{"formula": "VScY2O6", "sg": "R3", "xc": "r2SCAN+U", "computed electronic band gap E_g in the nonpolar reference state [eV]": 1.48}
{"formula": "silver metasilicate", "sg": "P2_12_12_1", "xc": "DFT-r2SCAN", "remark": "without LO-TO splitting", "highest Γ-point phonon frequency [cm^-1]": 1000}
{"formula": "tetragonal platinum monosulfide", "case": "vacancy on the Pt sublattice", "xc": "DFT-HSE06", "(0/-) defect level above the top of the valence band [eV]": 0.34, "(0/-) defect level below the bottom of the conduction band [eV]": 1.32, "(-/2-) defect level above the top of the valence band [eV]": 0.73, "(-/2-) defect level below the bottom of the conduction band [eV]": 0.93}
{"formula": "VYSbO6", "sg": "Cc", "xc": "r2SCAN+U", "energy above hull (E_hull) [meV atom⁻¹]": 66, "density [g/cm³]": 5.34, "E_form (SOC) [eV atom⁻¹]": -2.611}
{"formula": "MoWS4", "sg": "Amm2", "case": "Pm substitutional on W", "xc": "DFT-HSE06", "remark": "further charges may be stable; 4f levels left out", "(0/-) defect level above the top of the valence band [eV]": 0.10, "(0/-) defect level below the bottom of the conduction band [eV]": 1.43}
{"formula": "Al3Cu3Ti2", "sg": "Pmmm", "xc": "DFT-r2SCAN", "(ρλ)_max (worst transport axis) [×10⁻¹⁶ Ω m²]": 20.6}
{"formula": "InYAgNaI6", "sg": "R3", "case": "-1% biaxial strain in the (0001) plane", "xc": "DFT-r2SCAN", "elastic strain energy [meV atom⁻¹]": 0.556, "average of the two in-plane principal stresses (tension taken as positive) [GPa]": -0.224}
{"formula": "C9H16CuN2O7", "sg": "P-1", "xc": "DFT-HSE06", "computed direct band gap [eV]": 4.52}
{"formula": "Y8AsP3Te3", "sg": "R-3m", "xc": "r2SCAN+rVV10", "wavelength at the reflectance minimum [nm]": 560, "R_min at the reflectivity dip [%]": 23}
{"formula": "TiZrCa2O6", "sg": "P2_1/c", "xc": "DFT-r2SCAN", "main component V_zz of the EFG tensor at Ca [×10²¹ V/m²]": -2.28, "Ca-site field-gradient asymmetry parameter": 0.11, "abs(C_Q) for Ca [MHz]": 2.25, "highest nuclear quadrupole resonance frequency of calcium [MHz]": 0.481, "main component V_zz of the EFG tensor at Zr [×10²¹ V/m²]": 1.70, "Zr-site field-gradient asymmetry parameter": 0.94}
{"formula": "amorphous S0.49Sb0.26Ge0.2Se0.05", "xc": "r2SCAN+rVV10", "remark": "a learned potential made the glass", "density [g/cm³]": 3.95}
{"formula": "Pt3ZnO6", "sg": "Cmmm", "xc": "r2SCAN + SOC", "remark": "The undoped crystal's own electrons and holes change the coefficient by 10 μV/K or more up to 10¹⁹ per cm³ at 600 K and up to 10²⁰ at 900 K, and the second set's often at heavier doping and lower temperature too. Those values hang on the gap, and on giving electrons and holes the same relaxation time. r2SCAN usually makes a gap too narrow. HSE06 gives these bands a gap of 1.12 eV", "Seebeck coefficient S (undoped, DOS scattering, 300 K) [uV/K]": 171, "Seebeck coefficient S (undoped, DOS scattering, 600 K) [uV/K]": 444, "Seebeck coefficient S (undoped, DOS scattering, 900 K) [uV/K]": 367}
{"formula": "TaCoGa2", "sg": "P4/mmm", "xc": "DFT-r2SCAN", "abs(C_Q) for Co [MHz]": 13.2, "highest nuclear quadrupole resonance frequency of cobalt [MHz]": 2.83, "main component V_zz of the EFG tensor at Ga [×10²¹ V/m²]": -3.40, "Ga-site field-gradient asymmetry parameter": 0.00, "abs(C_Q) for Ga [MHz]": 14.1, "highest nuclear quadrupole resonance frequency of gallium [MHz]": 7.03}
{"formula": "Y2ScAl2", "sg": "Immm", "xc": "DFT-r2SCAN", "unscreened plasma frequency [eV]": 2.32, "Fermi velocity v_F (rms) [×10⁵ m/s]": 3.16, "resistivity–mean free path product (ρλ) [×10⁻¹⁶ Ω m²]": 31.9, "plasma frequency along the direction where it is lowest [eV]": 1.78, "ω_p,max [eV]": 2.96, "ρλ along the most favorable axis [×10⁻¹⁶ Ω m²]": 22.1}
{"formula": "Fe6Si2B", "sg": "P-62m", "case": "j: 0.6, double counting: fixed, bands: pbesol, kelvin: 600", "xc": "PBEsol+DMFT at 600 K with J = 0.6 eV and a fixed double counting", "proportion of states on the magnetic ions at the poorer edge of the DMFT band gap, defined as 0 if the gap is absent or set by a broad band [%]": 0.00}
{"formula": "Na2YCl5", "sg": "Cmcm", "xc": "r2SCAN+rVV10 shifted to the HSE06 gap", "index of refraction for a-polarized light (589 nm)": 1.60, "refractive index along the b axis at 589 nm": 1.62, "refractive index n in the crystallographic c direction at λ = 589 nm": 1.64}
{"formula": "GaZn2Cu", "sg": "Pmmn", "xc": "DFT-r2SCAN", "Cu 3d electron count per atom (filled states)": 9.8, "centre of gravity of the occupied Cu 3d states with respect to the Fermi energy [eV]": -3.78, "Zn 3d electron count per atom (filled states)": 10, "centre of gravity of the occupied Zn 3d states with respect to the Fermi energy [eV]": -8.13, "Ga 4s electron count per atom (filled states)": 1.6, "centre of gravity of the occupied Ga 4s states with respect to the Fermi energy [eV]": -6.82}
{"formula": "VZn3–4H-SiC(0001) interface", "xc": "r2SCAN with HSE06 band edges", "remark": "this method failed its lab check", "n-type Schottky barrier height [eV]": 1.38, "p-type Schottky barrier height [eV]": 1.76}
{"formula": "AlSc2Si2", "sg": "P4/mbm", "case": "(201) surface", "xc": "DFT-PBEsol", "surface energy σ [J/m2]": 1.5}
{"formula": "RbMnSe2O8", "sg": "P-1", "xc": "DFT-r2SCAN", "energy above hull (E_hull) [meV atom⁻¹]": 29, "cohesive energy per atom [eV atom⁻¹]": 3.87, "density [g/cm³]": 3.79}
{"formula": "ZrSc3N", "sg": "Cm", "xc": "DFT-r2SCAN", "E_form [eV atom⁻¹]": -0.9}
{"formula": "LiTa2", "sg": "P2_1/m", "case": "at 20 GPa", "xc": "DFT (LDA)", "electronic DOS in a window of about ±0.2 eV centered on the Fermi energy [states/eV per atom]": 0.759}
{"formula": "GaLaSr2O5", "sg": "Fmmm", "case": "vanadium substitutional on Ga", "xc": "DFT-HSE06", "(2+/+) defect level above the top of the valence band [eV]": 1.98, "(2+/+) defect level below the bottom of the conduction band [eV]": 3.01, "(+/0) defect level above the top of the valence band [eV]": 2.92, "(+/0) defect level below the bottom of the conduction band [eV]": 2.07, "(0/-) defect level above the top of the valence band [eV]": 3.93, "(0/-) defect level below the bottom of the conduction band [eV]": 1.06}
{"formula": "CuFeHf4P2", "sg": "Pm", "xc": "DFT-r2SCAN", "computed energy gap [eV]": 0.0}
{"formula": "MgHgCd2Te4", "sg": "Pmm2", "xc": "HISS", "computed smallest valence-to-conduction band gap at the same k-point [eV]": 1.773, "direction-averaged hole mass m_h (harmonic mean) [m_0]": 0.273, "Voigt–Reuss–Hill shear modulus [GPa]": 15.72, "E_VRH [GPa]": 41.96, "Poisson's ratio (Hill)": 0.334, "polycrystalline longitudinal sound velocity [km/s]": 3.303}
{"formula": "CrGa2S4", "sg": "P-1", "xc": "DFT-HSE06", "computed direct band gap [eV]": 0.90}
{"formula": "CuYOSe", "sg": "P4/nmm", "xc": "DFT-r2SCAN", "lowest optical-branch frequency at the BZ center (negative for an imaginary mode) [cm^-1]": 21.29}
{"formula": "Mg2SnSe4", "sg": "Pnma", "case": "gap: HSE06, wavelength: 532, thickness: 500", "xc": "r2SCAN with independent particles and HSE06's gap, at long wavelengths", "zero-frequency IPA refractive index n(0)": 2.50, "long-wavelength birefringence in the independent-particle approximation": 0.187}
{"formula": "Mn6SrO11", "sg": "Cmc2_1", "xc": "r2SCAN+U", "effective mass of electrons [m_0]": 3.80}
{"formula": "Mg2Au3Al2", "sg": "C2/m", "xc": "DFT-r2SCAN", "main component V_zz of the EFG tensor at Mg [×10²¹ V/m²]": 1.23, "Mg-site field-gradient asymmetry parameter": 0.02, "abs(C_Q) for Mg [MHz]": 5.93, "highest nuclear quadrupole resonance frequency of magnesium [MHz]": 1.78, "main component V_zz of the EFG tensor at Al [×10²¹ V/m²]": -1.60, "Al-site field-gradient asymmetry parameter": 0.03}
{"formula": "LaNbO4", "sg": "I41/a", "case": "La vacancy", "xc": "r2SCAN with HSE06 band edges", "remark": "further charges may be stable", "(3+/2+) defect level above the top of the valence band [eV]": 0.24, "(3+/2+) defect level below the bottom of the conduction band [eV]": 5.54, "(2+/+) defect level above the top of the valence band [eV]": 0.70, "(2+/+) defect level below the bottom of the conduction band [eV]": 5.08, "(+/2-) defect level above the top of the valence band [eV]": 1.40, "(+/2-) defect level below the bottom of the conduction band [eV]": 4.38}
{"formula": "Al5Sn3", "sg": "P4/mmm", "xc": "WC", "electronic DOS in a window of about ±0.2 eV centered on the Fermi energy [states/eV per atom]": 0.436}